{"compound": "SrAlSbTe4", "space_group": "C2/m", "method": "r2SCAN", "total magnetic moment per formula unit [μB]": 0.00}